First-principles data

Calculations on tetragonal NbPt6Ag [P4/mmm] with r2SCAN meta-GGA yield a hull distance of 0.0 meV/atom, an energy of cohesion of 5.85 eV per atom, a DOS at the Fermi level of 0.77 per eV per atom, a bare Sommerfeld coefficient of 14.40 mJ/(mol K²), a crystal density of 18.22 g/cc and a formation energy with SOC of -0.405 eV per atom.

With r2SCAN meta-GGA, we obtain for tetragonal MgHf2Co3 [P4/mmm] a hull distance of 52 meV/atom, an energy of cohesion of 5.00 eV per atom, a DOS at the Fermi level of 0.50 per eV per atom, a bare Sommerfeld coefficient of 7.02 mJ/(mol K²), a crystal density of 10.03 g/cc and a formation energy with SOC of -0.242 eV per atom.

Calculations on monoclinic AuVTe4 [P2/m] with r2SCAN+rVV10 yield a hull distance of 34 meV/atom, an energy of cohesion of 3.40 eV per atom, a DOS at the Fermi level of 0.25 per eV per atom, a bare Sommerfeld coefficient of 3.54 mJ/(mol K²), a crystal density of 7.55 g/cc and a formation energy with SOC of -0.275 eV per atom.

Calculations on orthorhombic Ca2Sb3 [Pnna] with r2SCAN+rVV10 yield a hull distance of 0.0 meV/atom, an energy of cohesion of 3.44 eV per atom, a DOS at the Fermi level of 0.20 per eV per atom, a bare Sommerfeld coefficient of 2.35 mJ/(mol K²), a crystal density of 5.07 g/cc and a formation energy with SOC of -0.876 eV per atom.